First-principles data

GaB4As4Sb [I-4]; HSE06; conventional cell volume (20 atoms): 319.6 Å³
monoclinic SrSi7N10 [Pc]; r²SCAN+rVV10; unit cell volume (36 atoms): 422.3 Å³
Hf3ZrO8 [Cm]; SevenNet-0+D3(BJ) (machine-learned potential); unit cell volume: 479.5 Å³; number of formula units Z: 4
rhombohedral Ba4SSe3 [R-3m]; r²SCAN+D4; unit cell volume (hexagonal axes): 851.1 Å³; number of formula units Z: 3; volume per atom: 35.46 Å³
cubic FeRu3Si4 [Im-3m]; r2SCAN; unit cell volume: 191.2 Å³; number of formula units Z: 2
tetragonal Al2S2Se [I41md]; PBEsol; conventional cell volume: 479.4 Å³; number of formula units Z: 4
C11b niobium disilicide; r2SCAN; unit cell volume: 87.90 Å³; number of atoms in the cell: 6
cubic IrAl [P213]; r2SCAN; unit cell volume (Z = 4): 112.0 Å³; volume per atom: 14.00 Å³
GeSn2Te2Se [C2]; PET-OMat-S (machine-learned potential); conventional cell volume (24 atoms): 722.0 Å³
orthorhombic Ag9Zn [Pmmm]; HSE06; volume of the unit cell (10 atoms): 174.2 Å³; volume per atom: 17.42 Å³
AuAg [R-3m]; r2SCAN; unit cell volume (hexagonal axes, 6 atoms): 104.4 Å³
tetragonal RaB2S4 [I4]; r²SCAN+rVV10; unit cell volume (14 atoms): 298.8 Å³; volume per atom: 21.34 Å³
tetragonal La4Cu2O [I4/mmm]; HSE06; cell volume (14 atoms): 361.3 Å³
orthorhombic RbNaO2 [Pnma]; r2SCAN; unit cell volume (16 atoms): 258.9 Å³
Sr2IrGe [R3m]; r2SCAN; unit cell volume (hexagonal axes, 12 atoms): 394.8 Å³
tetragonal GdOSe [I4/mmm]; r2SCAN; volume of the unit cell (Z = 4): 239.4 Å³